Calculated properties

ZnCu2Mg6 (Immm) by DFT (r2SCAN) → magnetization M 0.00 μB per atom
SnAuSr (P4/nmm) by DFT (LDA) (remark: doubtful: it includes the strain energy of another functional's geometry) → E_form -0.67 eV atom⁻¹